{"compound": "Fm-3m SrO(100) deposited on P-3m1 CaMg2As2(0001)", "method": "r²SCAN+rVV10", "ideal work of separation (W_sep) [J/m^2]": 1.09, "shortest nearest-neighbor distance across the interface [angstrom]": 2.06, "interface dipole (ID) [eV]": -2.14}
{"compound": "Co(0001) on LaOBr(001) (matlockite structure)", "method": "r²SCAN+rVV10", "remark": "this method failed a lab check: a work of adhesion's change between two substrates", "separation work [J/m^2]": 0.500, "interfacial work of adhesion (bounded above by 2γ of the metal) [J/m^2]": 0.503, "contact angle θ [°]": 143}